Cs2KCr3Te6 (C2/m) by rMS-RPBEl → unit cell volume (24 atoms) 787.9 Å³
triclinic CaI4 (P-1) by r²SCAN+rVV10 → unit cell volume (Z = 2) 396.3 Å³
hcp calcium metal by OFR2 → unit cell volume (2 atoms) 83.08 Å³, volume per atom 41.54 Å³
tetragonal La2CuVO6 (P4/mmm) by DFT-PBEsol → unit cell volume (Z = 1) 116.1 Å³, volume per atom 11.61 Å³
trigonal Sr3SiSe (P3m1) by DFT-r2SCAN → unit cell volume (Z = 1) 173.0 Å³
aluminium nitride (AlN) by r²SCAN+rVV10 → unit cell volume 41.48 Å³, number of formula units Z 2, volume per atom 10.37 Å³
hexagonal KBeP (P63/mmc) by DFT-r2SCAN → unit cell volume 124.7 Å³, number of atoms in the cell 6, volume per atom 20.79 Å³
trigonal KNi2Te3 (P-3m1) by DFT-PBE → unit cell volume 352.7 Å³, number of formula units Z 2
Ru3Sb (P63/mmc) by DFT-r2SCAN (remark: doubtful) → unit cell volume (8 atoms) 120.5 Å³
monoclinic LaCe2YP4 (P2/m) by DFT-r2SCAN → unit cell volume 205.2 Å³, number of atoms in the cell 8, volume per atom 25.65 Å³
orthorhombic K2MgH3F (Immm) by PET-MAD-S 1.6+D3(BJ) (machine-learned potential) → unit cell volume (14 atoms) 210.6 Å³, volume per atom 15.05 Å³
cubic cadmium monoantimonide (CdSb) (Fm-3m) by DFT-PBE → unit cell volume (Z = 4) 217.0 Å³
trigonal Sn6CO2 (P-31m) by DFT-r2SCAN → unit cell volume (Z = 1) 182.2 Å³
half-Heusler VCoSb by r²SCAN+rVV10 → unit cell volume (Z = 4) 194.0 Å³
VMnAlB2 (Amm2) by DFT-PBEsol → unit cell volume (Z = 2) 94.23 Å³
tetragonal Rb2N3I (P4/mbm) by SevenNet-l3i5 (machine-learned potential) → unit cell volume 337.0 Å³, number of atoms in the cell 12